1. TiAu6In [C2/m, #12]: r²SCAN (remark: metallic, and in good metals electrons carry most of the heat) bulk over shear modulus 4.86, longitudinal sound speed 3.36 km/s, transverse sound speed 1.35 km/s, mean sound speed 1.53 km/s, Debye temperature 175 K, minimum lattice thermal conductivity 0.50 W/(m K)
2. Fe7Ni2 [P-31m]: r²SCAN elastic constant C44 19.65 GPa, largest spin moment on one atom 2.960 μB
3. K2TaNbO6 [R3m]: G0W0@r2SCAN, with spin-orbit coupling where it matters, averaged at 300 K, over all directions mean electron mass by G0W0 0.92 mₑ
4. CaTiF6, (001) film, about 8 Å thick, with H for the outermost F: HSE06 calculated smallest direct gap 4.519 eV
5. K2SrCu(NO2)6 [Fmmm], (001) surface, ending in N over 2 O and, on the other side, ending in 2 O over SrCuN4O4: r²SCAN mean surface energy 0.25 J/m², mean tensile surface stress averaged over directions 0.4 N/m
6. Mg2Y3Al [P-3m1, #164], Au replacing Mg, on 1 of 12 sublattice sites: PBEsol density of states within about 0.4 eV of the Fermi level 0.855 states/eV per atom
7. ZrNbPd [P4/nmm, #129]: r²SCAN plasma frequency 4.15 eV, rms Fermi velocity 4.42 ×10⁵ m/s, resistivity times mean free path 13.1 ×10⁻¹⁶ Ω m², lowest plasma frequency 3.92 eV, highest plasma frequency 4.26 eV, resistivity times mean free path along best axis 12.4 ×10⁻¹⁶ Ω m²
8. antimony(0001) on top of lanthanum phosphate (010): r2SCAN+rVV10 with HSE06 band edges electron barrier 3.82 eV
9. NiSbS (nickel antimonide sulfide) [Pmn2_1, #31]: r²SCAN field gradient Vzz (Ni) 2.17 ×10²¹ V/m², field gradient's asymmetry (Ni) 0.50, quadrupole coupling size (Ni) 8.50 MHz, highest NQR line (Ni) 4.43 MHz, field gradient Vzz (Sb) 29.0 ×10²¹ V/m², field gradient's asymmetry (Sb) 0.19
10. perovskite barium metastannate, (210)-oriented surface: r2SCAN+rVV10 surface energy 1.7 J/m2
11. MgAs2S4 [C2/m]: r2SCAN+rVV10 elastic constant (C11) 39.9 GPa, elastic constant (C12) 22.1 GPa, elastic constant (C13) 12.9 GPa, elastic constant (C22) 117 GPa, elastic constant (C23) 15.4 GPa, elastic constant (C33) 28.4 GPa
12. C7H5O2Cl (chlorobenzoic acid) [P2_1, #4]: r2SCAN+rVV10 elastic constant (C44) 5.2 GPa, elastic constant (C55) 2.5 GPa, elastic constant (C66) 7.1 GPa, elastic constant (C15) 0.3 GPa, elastic constant (C25) 1.4 GPa, elastic constant (C35) -4.3 GPa
13. Ag2TeSe3 [Immm, #71]: r²SCAN formation energy -0.1 eV/atom
14. Y(BH4)3 [Fm-3c], B vacancy: r2SCAN with HSE06 band edges zero phonon line (hole capture at charge 0) 4.77 eV, emission peak if radiative (hole capture at charge 0) 4.01 eV, emission width at 300 K (hole capture at charge 0) 0.80 eV
15. Hf2ZrNi4As4 [Pm]: r²SCAN nearest neighbours (Ni–As) 2.36 Å, nearest neighbours (Hf–As) 2.58 Å, nearest neighbours (Hf–Ni) 2.73 Å, nearest neighbours (Zr–As) 2.73 Å
16. Ba2Au7Ge [P-4m2]: r²SCAN interband ε2 (0.5 eV) 32, interband ε2 (0.75 eV) 33, interband ε2 (1 eV) 30, interband ε2 (1.25 eV) 30, interband ε2 (1.5 eV) 23, interband ε2 (2 eV) 21